{"formula": "C6H3KN2O4", "sg": "Cc, no. 9", "xc": "r²SCAN+rVV10", "conventional cell volume (64 atoms) [Å³]": 713.0}